Calculated properties

Within r²SCAN, tetragonal CaLa2YFe in P4/mmm is found to have an energy above the hull (EAH) of 169 meV per atom, an energy of cohesion of 3.58 eV/atom, a DOS at the Fermi level of 0.87 per eV per atom, a band-structure Sommerfeld coefficient γ_band of 10.30 mJ/(mol K²) and a density of 4.56 g/cm^3.
hexagonal HfNbCS in P-6m2 was studied in PBEsol+DMFT, where its electronic heat capacity coefficient equals 3.432 mJ/(mol K²).
hexagonal Na2CuAuTe2 in P-6m2 was studied in r2SCAN+rVV10, where its energy above the hull (EAH) equals 51 meV per atom, its energy of cohesion equals 3.08 eV/atom, its DOS at the Fermi level equals 0.01 per eV per atom, its band-structure Sommerfeld coefficient γ_band equals 0.12 mJ/(mol K²), its density equals 6.30 g/cm^3 and its DFT+SOC formation energy equals -0.539 eV/atom.
tetragonal CaRuCuSi2 in I-4m2 was studied in r²SCAN, where its energy above the hull (EAH) equals 63 meV per atom, its energy of cohesion equals 4.87 eV/atom, its DOS at the Fermi level equals 0.51 per eV per atom, its band-structure Sommerfeld coefficient γ_band equals 6.05 mJ/(mol K²) and its density equals 5.31 g/cm^3.